We ran PBEsol on monoclinic RuWMoO8 in Cm, no. 8 (biaxial ε∥ = +0.75%, (100) plane) and found that its a is 20.12 angstrom, its lattice constant b is 3.854 angstrom, its unit-cell edge length c is 3.778 angstrom, its density is 5.769 g/cc, its average nearest-neighbor distance is 1.856 angstrom and its shortest W–X distance (X in the first shell) is 1.771 angstrom.
We ran r2SCANh on C14 HfMn2 in P63/mmc, no. 194 and found that its a is 5.285 angstrom and its unit-cell edge length c is 8.490 angstrom. As measured, it has a = 5.007, c = 8.237 Å (MgZn2 type (C14)).
We ran HSE06 on CsPH2 in Imm2 and found that its a is 4.769 angstrom, its lattice constant b is 5.949 angstrom, its unit-cell edge length c is 7.698 angstrom, its density is 2.523 g/cc and its average nearest-neighbor distance is 1.868 angstrom.
We ran PBEsol on RbLiSe in P4/nmm and found that its a is 4.562 angstrom and its unit-cell edge length c is 7.436 angstrom.
We ran r2SCAN on PtTe2 in P-3m1 (+0.5% uniaxial strain along [11-20]) and found that its a is 4.047 angstrom, its unit-cell edge length c is 5.498 angstrom, its density is 9.559 g/cc, its average nearest-neighbor distance is 2.705 angstrom, its shortest Pt–X distance (X in the first shell) is 2.705 angstrom and its maximum distance from Pt to its first-shell neighbors is 2.710 angstrom. When unstrained PtTe2 (CdI2 type (C6), P-3m1) is measured, a = 4.01, c = 5.2 Å. When unstrained PtTe2 (moncheite, P-3m1) is measured, the density is 10.16 g/cm³.
When monoclinic Cd5HgS3Te3 in Cm, no. 8 (biaxial ε∥ = +0.8%, (001) plane) is calculated with HSE06, the a is 16.43 angstrom, the lattice constant b is 4.449 angstrom, the unit-cell edge length c is 10.38 angstrom, the density is 5.646 g/cc, the average nearest-neighbor distance is 2.636 angstrom and the shortest Hg–X distance (X in the first shell) is 2.629 angstrom.
When BaAsP2 in P-1 is calculated with HSE06, the a is 4.847 angstrom, the lattice constant b is 7.055 angstrom, the unit-cell edge length c is 7.097 angstrom, the density is 4.417 g/cc and the average nearest-neighbor distance is 2.469 angstrom.
When GaBr3 in P21/c is calculated with PBE+D3, the a is 8.907 angstrom, the lattice constant b is 5.591 angstrom, the unit-cell edge length c is 10.992 angstrom and the unit cell parameter beta is 107.68 deg.